Simulation summary

r2SCAN predicts that Ac2GaAlO6 (P4/mmm, #123) has a magnetic moment of 0.00 μB per formula unit.
r2SCAN gives Sr3Cu2In3 (C2/m, #12) a net magnetic moment per formula unit of 0.00 μB.
r2SCAN predicts that Fe4Ir2GaSi (P-4m2, #115) has a net magnetic moment of 10.96 μB per formula unit.
r2SCAN gives KTP-type TlTiO(AsO4) a net moment of 0.00 μB/formula unit.
r2SCAN gives GdCo4B4 (P4_2/n, #86) a net magnetic moment of 0.00 μB/formula unit.
WC predicts that MnPd2 (Fmmm, #69) has a magnetic moment of 0.00 μB/formula unit.
r2SCAN+U predicts that Ca2CoMoO6 (R3, #146) has a magnetic moment per formula unit of 0.00 μB.
r2SCAN predicts that K2PdH3 (Immm, #71) has a total magnetic moment of 0.00 μB per formula unit.
r2SCAN gives Cs4K2Ni2O5 (C2/m) a total magnetic moment of 0.00 μB per formula unit.
TASK predicts that MnSeTe (P3m1) has a net magnetic moment of 3.08 μB per formula unit.
r2SCAN+rVV10 predicts that CsGaI4 (P4/n) has a total magnetic moment of 0.00 μB/formula unit.
r2SCAN+rVV10 gives RhPdAg2Cd4 (P4mm, #99) a total spin moment per formula unit of 0.00 μB.
r2SCAN+rVV10 gives Ba2MoN2 (P63/m) (remark: the magnetic order is undecided) a net magnetic moment per formula unit of 0.19 μB.
HSE06 gives B-Nb2O5 (C2/c) a magnetic moment of 0.00 μB per formula unit.
r2SCANh predicts that AgGa(SO4)2 (C2/m, #12) has a magnetic moment of 0.00 μB/formula unit.
vdW-DF2 gives Cr2TiSe4 (C2/m, #12) a net magnetic moment of 7.39 μB per formula unit.
PBEsol gives CoFe (Cmmm) a total magnetic moment per formula unit of 4.38 μB.
r2SCAN predicts that Ni4CuGa3 (P4/mmm) has a net moment of 0.00 μB/formula unit.
r2SCAN predicts that Li7SbO6 (R3, #146) has a total spin moment per formula unit of 0.00 μB.
r2SCAN predicts that Na2CuZnF8 (Cmmm, #65) has a magnetic moment per formula unit of 1.00 μB.
r2SCAN predicts that rhenium oxytrichloride (ReOCl3) (P4_2/mnm, #136) (remark: the magnetic order is undecided) has a magnetic moment per formula unit of 0.28 μB.
r2SCAN+U predicts that NaBeMnF5 (P-1) has a magnetic moment of 0.00 μB/formula unit.
HSE06 gives URh2Si2 (I4/mmm, #139) a net magnetic moment of 0.00 μB per formula unit.
r2SCAN gives Re3BeAlSi4 (C2, #5) a total magnetic moment of 0.00 μB per formula unit.
r2SCAN+U+rVV10 gives Tl2NiMn2O6 (R-3, #148) a magnetic moment of 4.00 μB/formula unit.
r2SCAN gives Pa3B2C4 (Immm, #71) a total magnetic moment per formula unit of 0.00 μB.
r2SCAN predicts that LiTiFeGa (F-43m, #216) has a total spin moment per formula unit of 1.3 μB.
LDA predicts that RbRuF6 (R-3m) (remark: other calculations of this phase find no net moment) has a magnetic moment per formula unit of 3.00 μB.
r2SCAN gives Mg3Al2P4 (P-42m, #111) a total magnetic moment of 0.00 μB/formula unit.
vdW-DF-cx predicts that Sr2LaRuO6 (P-1, #2) (remark: another spin order may be lower) has a net magnetic moment of 3.0 μB per formula unit.
LDA gives V4SeTe7 (P3m1, #156) (remark: another spin order may be lower) a total spin moment of 3.18 μB per formula unit.
r2SCAN gives HfCo2 (Fd-3m, #227) (remark: doubtful) a total magnetic moment of 1.99 μB/formula unit.